DFT results

When monoclinic Pt₂CaSi₃ (space group #12) is calculated with r2SCAN meta-GGA, the per-atom electron population of the occupied Pt(5d) states is 9.0, the occupied Pt 5d band center relative to the Fermi level is -4.71 eV, the per-atom electron population of the occupied Si(3p) states is 3.0 and the occupied Si 3p band center relative to the Fermi level is -4.53 eV.
When monoclinic Nb₂H (space group #12) is calculated with PET-OMAD-S (machine-learned potential), the formation enthalpy is -0.18 eV/atom.
We ran DFT (PBEsol) on Ca4S3Se (space group P4/mmm) (remark: without LO-TO splitting) and found that its top zone-centre optical mode is 279 cm^-1.
We ran r2SCAN meta-GGA on rhombohedral Y₈SiSe₃S₃ (space group #166) and found that its per-atom electron population of the occupied Y(4d) states is 2.1, its per-atom electron population of the occupied Si(3p) states is 3.2, its occupied Si 3p band center relative to the Fermi level is -2.15 eV, its per-atom electron population of the occupied Se(4p) states is 4.6, its occupied Se 4p band center relative to the Fermi level is -4.83 eV and its per-atom electron population of the occupied S(3p) states is 4.6.
We ran r2SCAN meta-GGA on monoclinic Zn₂Au₈Hf (space group #12) and found that its interband contribution to ε2 at 0.5 eV is 65, its interband contribution to ε2 at 0.75 eV is 48, its interband contribution to ε2 at 1 eV is 44, its interband contribution to ε2 at 1.25 eV is 41, its interband contribution to ε2 at 1.5 eV is 37 and its interband contribution to ε2 at 2 eV is 26.
When tetragonal Ir₃NiSr₂Ge₄ (space group #115) is calculated with r2SCAN meta-GGA, the ρλ along the worst axis is 54.8 ×10⁻¹⁶ Ω m² and the degree of transport spin polarisation is 8 %.
We ran HSE06 hybrid DFT on the (112̄0) hexagonal AlZr₄C₂Sb surface (space group #187) (6.7 Å film) and found that its electronic DOS in a window of about ±0.2 eV centered on the Fermi energy is 0.489 states/eV per atom.
When RaLuFe4O7 (space group P1) is calculated with r2SCAN+U, the formation enthalpy is -2.21 eV/atom.
We ran r2SCAN meta-GGA on the (100) orthorhombic PtCaSi surface (space group #62) (terminated by a half layer of Ca over a half layer of Ca and Si) and found that its work function Φ is 2.34 eV.
When rhombohedral Ag₆TeO₆ (space group #148) is calculated with r2SCAN meta-GGA, the Ag root mean square displacement (1D RMSD) at 0 K is 0.050 Å, the Te root mean square displacement (1D RMSD) at 0 K is 0.033 Å and the O root mean square displacement (1D RMSD) at 0 K is 0.060 Å.
When TlMnGeSe3 (space group P21/m) is calculated with HSE06 hybrid DFT, the calculated E_gap is 0.00 eV.
We ran r2SCAN meta-GGA on monoclinic Bi₂Ti₃Hf (space group #12) and found that its maximum local spin magnetic moment μ_spin within a sphere is 1.01 μ_B.
We ran MACE-MPA-0+D3(BJ) (machine-learned potential) on monoclinic TiZrSe₄Br₄ (space group #5) (on the lattice of ZrTiS4Br4) and found that its lowest optical-branch frequency at the BZ center (negative for an imaginary mode) is 57.27 cm^-1.
We ran vdW-DF3-opt2 on PbSnTeSe (space group R3m) and found that its net spin moment is 0.00 μB/atom.
When monoclinic CsH₂PO₃ (space group #14) is calculated with r2SCAN meta-GGA, the Cs root mean square displacement (1D RMSD) at 0 K is 0.051 Å, the H root mean square displacement (1D RMSD) at 0 K is 0.138 Å, the P root mean square displacement (1D RMSD) at 0 K is 0.058 Å and the O root mean square displacement (1D RMSD) at 0 K is 0.081 Å.
We ran r2SCAN meta-GGA on Mg4RhGa (space group C2/c) and found that its D(EF) is 0.39 per eV per atom.
We ran r2SCAN meta-GGA on the (213̄4) rhombohedral WBa₃O₆ surface (space group #148) (terminated by Ba over Ba₂O₆) and found that its calculated surface bandgap Eg is 3.23 eV.
We ran r2SCAN meta-GGA on tetragonal HfBe₂F₈ (space group #142) and found that its mass density is 4.32 g/cc, its energy relative to the most stable decomposition products is 40 meV/atom and its atomisation energy per atom is 5.63 eV/atom.
When GeSi2As3 (space group C2/m) is calculated with r2SCAN+rVV10, the per-atom electron population of the occupied As(4p) states is 3.4 and the DOS-weighted average of E − E_VBM over occupied As 4p states is -3.28 eV.
When MgTa4Ru5 (space group P4/mmm) is calculated with r2SCAN meta-GGA, the D(EF) is 0.60 per eV per atom.
We ran r2SCAN+U on triclinic FeTl₂F₆ (space group #2) and found that its per-atom electron population of the occupied Tl(6s) states is 1.4, its occupied Tl 6s band center relative to the Fermi level is -3.82 eV, its per-atom electron population of the occupied Tl(6p) states is 0.6, its occupied Tl 6p band center relative to the Fermi level is -4.32 eV, its per-atom electron population of the occupied Fe(3d) states is 5.5 and its occupied Fe 3d band center relative to the Fermi level is -7.00 eV.
When monoclinic In₂Ca₃Ge₄ (space group #12) is calculated with r2SCAN meta-GGA, the spectral reflectance R(λ) at 450 nm is 55 %, the spectral reflectance R(λ) at 550 nm is 52 %, the spectral reflectance R(λ) at 633 nm is 55 % and the spectral reflectance R(λ) at 650 nm is 55 %.
We ran HSE06 hybrid DFT on a silicon vacancy paired with vanadium on the silicon site in 4H-SiC (space group #186) (remark: V_Si–v_Si(+1) can rearrange into a lower defect; V_Si–v_Si can rearrange into a lower defect; another spin is within 0.1 eV) and found that its total magnetization for charge state q = +1 is 0 μ_B.
When trigonal Ti₉O₂N₄ (space group #165) is calculated with r2SCAN meta-GGA, the shear modulus μ is 139 GPa and the Young's modulus (Y) is 347 GPa.